Calculated properties

Calculations on GdOs2Si2 (I4/mmm) with r²SCAN (remark: metallic, and in good metals electrons carry most of the heat) yield a Pugh ratio (K/G) of 1.88, a longitudinal sound velocity of 5.00 km/s, a shear wave velocity of 2.79 km/s, an average speed of sound of 3.10 km/s, a θ_Debye of 360 K and a κ_min of 0.89 W/(m K). With r²SCAN, we obtain for Zr4AuSnC2 (P-6m2) an abs. cross section per particle volume (small sphere in water, 400–700 nm) of 15 μm²/μm³ and an abs. cross section per particle volume (small sphere in water, 700–1350 nm) of 6.7 μm²/μm³. Calculations on Mn2TiSn (Fm-3m) with r²SCAN yield a DOS(EF) (with SOC) of 0.61 per eV per atom. With r²SCAN+U+rVV10, we obtain for K2LiTiBr6 (P21/c) an energy above the convex hull of 0.0 meV/atom and a calculated density of 3.63 g cm⁻³. Calculations on La2MgSnO6 (P2_1/c) with r²SCAN yield a number of electrons in occupied 5d states per La atom of 1.2, a centre of gravity of the occupied La 5d states with respect to the top of the valence band of -2.13 eV, a number of electrons in occupied 4f states per La atom of 0.2, a centre of gravity of the occupied La 4f states with respect to the top of the valence band of -1.31 eV, a number of electrons in occupied 5s states per Sn atom of 0.6 and a centre of gravity of the occupied Sn 5s states with respect to the top of the valence band of -5.98 eV. Calculations on CrRhGeO6 (P4_2nm) (temperature: 600 K) with r²SCAN+U yield a κ_lat (a axis) of 14 W/(m K), a κL,b of 14 W/(m K) and a lattice part of the thermal conductivity along c of 17 W/(m K). With r²SCAN, we obtain for Mg3CuGa2 (Ibam) a N_3d(EF) of Cu in states/(eV·Cu atom) of 0.095, a N_4s(EF) of Ga in states/(eV·Ga atom) of 0.051 and a N_4p(EF) of Ga in states/(eV·Ga atom) of 0.56. With r²SCAN, we obtain for ZrTi2Al3 (Cmmm) an atomic volume of 17.2 Å3/atom. Calculations on an O_{i} center in Sr4RhTaO8 (Cmmm) with r²SCAN with HSE06 band edges (remark: further charges may be stable) yield an ε(0/2-) − Ev of 1.59 eV and an Ec − ε(0/2-) of 1.91 eV. With r²SCAN, we obtain for LaMg6Zn6 (Immm) a free-carrier plasma frequency of 4.8 eV, a Fermi-surface rms of the electron group velocity of 0.81 ×10⁶ m/s, an ω_log of 15 meV, an Allen–Dynes root-mean-square phonon frequency ω2 of 19 meV, a product λ⟨ω²⟩ of electron-phonon coupling strength and mean-square phonon energy of 88 meV² and an energy below which phonons contribute 50% of the EPC constant λ of 13 meV. Calculations on Ca2Pt3GaSi4 (P-4m2) with r²SCAN yield a bulk modulus B of 124 GPa. With r²SCAN+rVV10, we obtain for (NH4)2Cu3(PO3F)4 (P2_1/c) a Pugh ratio (K/G) of 2.09, a longitudinal sound velocity of 4.73 km/s, a shear wave velocity of 2.56 km/s, an average speed of sound of 2.85 km/s, a θ_Debye of 395 K and a κ_min of 1.2 W/(m K). With r²SCAN, we obtain for TaReB4 (P-6m2) a G-modulus of 223.7 GPa and a Young's modulus of 539 GPa. With r²SCAN+U, we obtain for Bi2CuTiO6 (P21/c) an atomic volume of 12.3 Å3/atom. With r²SCAN with spin–orbit coupling, we obtain for Sr8Sb4OF2 (I4/mmm) an intrinsic carrier concentration at 600 K of 4.1e+14 per cm³ and an intrinsic carrier concentration at 900 K of 3.7e+16 per cm³. With r²SCAN+D3(BJ)-ATM, we obtain for a Pt_{Ir} center in CuIrS2 (P2_1/m) (sublattice concentration 1/8) a calculated widest gap in the density of states around EF of 0.517 eV and a calculated occupied-unoccupied gap of 0.000 eV. With r²SCAN+rVV10, we obtain for the (1 0 1) surface plane of YZnAsO (P4/nmm) a surface energy γ of 1.14 J/m2. Calculations on Hf2Nb3Te4 (Cm) (+3.6% shear strain between [001] and [010]) with PBEsol yield an electronic DOS in a window of about ±0.2 eV centered on the Fermi energy of 0.448 states/eV per atom, a strain energy Es of 5.456 meV/atom and a τ_shear of 2.179 GPa. With r²SCAN, we obtain for CrB-type HfNi a plasma frequency ωp of 3.84 eV, an rms Fermi velocity ⟨v_F²⟩^(1/2) of 4.06 ×10⁵ m/s, a ρ0 × λ of 14.5 ×10⁻¹⁶ Ω m², a smallest intraband plasma frequency of 3.56 eV, a plasma frequency along the direction where it is highest of 4.23 eV and a ρλ product along the best axis of 11.9 ×10⁻¹⁶ Ω m². Calculations on CaPdH4 (Immm) with PBEsol yield a direction-averaged optical dielectric constant of 7.154 and a direction-averaged n(0) of 2.675. With r²SCAN, we obtain for YAu4Zn2Al (R-3m) (remark: metallic, and in good metals electrons carry most of the heat) a Pugh ratio (K/G) of 3.39, a longitudinal sound velocity of 3.57 km/s, a shear wave velocity of 1.64 km/s, an average speed of sound of 1.85 km/s, a θ_Debye of 210 K and a κ_min of 0.55 W/(m K). Calculations on a C_{P} center in alpha-FeP4 (reduced coordinates (0.49, 0.22, 0.97), position 4e) with r²SCAN with HSE06 band edges yield a zero-phonon line for electron capture in charge state 0 of 1.26 eV, a Franck-Condon shift dFC for capture of an electron by a center of charge 0 of 0.34 eV, a ⟨ħω⟩ (e⁻ capture, initial q = 0) of 39 meV, a lower bound to the Huang-Rhys S factor for electron capture at a centre in charge state 0 of 8.8 and a PL peak position for radiative electron capture by the 0 charge state of 0.92 eV. Calculations on CoNiAgAl3 (I4/mmm) (I4/mmm ordering, 80% unlike pairs) with PBEsol+DMFT yield a largest paramagnetic-state d-shell local moment at long times of 0.282 μ_B, a largest instantaneous d-shell magnetic moment of 1.327 μ_B and a QP mass enhancement of 1.369. With r²SCAN+rVV10, we obtain for Ta2WSe2S4 (P3m1) a formation energy per atom of -1.00 eV per atom. With M11, we obtain for GeF4 (I-43m) (at 2 GPa) a calculated band gap of 13.72 eV. With r²SCAN, we obtain for the (1 0 0) surface plane of C15 ThMg2 (top layer Th, then 2 Mg and, on the other side, top layer 2 Mg, then Th) an averaged surface energy E_surf of 1.14 J/m2 and a directionally averaged mean tensile surface stress f of 0.5 N/m. With r²SCAN, we obtain for EuGe3 (P6_3/mmc) a logarithmic derivative of the magnetic moment with respect to volume of 0.03 and a bulk modulus B of 48.4 GPa. As measured, undoped ZnTiO3 (R-3) has a band gap of 3.1 eV. With evGW@r²SCAN, we obtain for a Cd_{Zn} center in ilmenite-type ZnTiO3 (R-3) (Cd doping level: 25%) (remark: doubtful: differences from other cells or methods may come from unequal k-meshes, smearings or other settings) a calculated widest gap in the density of states around EF of 5.877 eV and a calculated occupied-unoccupied gap of 5.877 eV. Calculations on Hf2CuSi2 (C2/m) with r²SCAN yield a bulk resistivity times mean free path along the axis where the product is largest of 22.0 ×10⁻¹⁶ Ω m². With r²SCAN, we obtain for NbRhP2 (Pnma) (remark: metallic, and in good metals electrons carry most of the heat) a Pugh ratio (K/G) of 1.87, a longitudinal sound velocity of 6.77 km/s, a shear wave velocity of 3.78 km/s, an average speed of sound of 4.21 km/s, a θ_Debye of 513 K and a κ_min of 1.3 W/(m K). Calculations on Ge3TeSe2 (P2_1/m) with r²SCAN+rVV10 yield a pressure derivative of the band gap of -11.0 meV/GPa, a calculated derivative of the band gap with respect to ln V of 0.29 eV, a calculated V(∂Eg^dir/∂V) of 1.65 eV and a bulk modulus B of 26.6 GPa. With HSE06, we obtain for SrPt2SbGe (P4/nmm) (remark: doubtful: it includes the strain energy of another functional's geometry) a formation energy per atom of -0.87 eV per atom.